Simulation summary

## ilmenite-type TiSnO$_3$ (R$\bar{3}$)
HSE06 results
p-type Fermi surface complexity factor calculated with the HSE06 hybrid functional: 1.0
m$_h$* in the lightest direction (HSE06): 0.49 m_0
HSE06 hole effective mass along the heaviest direction: 0.51 m_0
smallest HSE06 direct gap between the top two valence bands near the band edge: 2.65 eV
assured p-type complexity factor at the HSE06 level: 1.0
assured HSE06 hole DOS effective mass: 0.48 m_0